Computed values

1. AuScS2 [R-3m]: the RPA on formation and cohesion (on r²SCAN's orbitals) RPA atomization energy per atom 4.51 eV/atom, ACFDT-RPA formation energy -1.338 eV/atom
2. TcRu3 [P6_3/mmc]: the RPA on formation and cohesion (on r²SCAN's orbitals) RPA atomization energy per atom 6.75 eV/atom, ACFDT-RPA formation energy -0.081 eV/atom
3. Tl7Bi [I4/mmm]: the RPA on formation and cohesion (on r²SCAN's orbitals) RPA atomization energy per atom 2.26 eV/atom, ACFDT-RPA formation energy 0.00 eV/atom; vs experimental value: Tl7Bi (phase not stated): formation enthalpy -23 kJ/mol (298 K)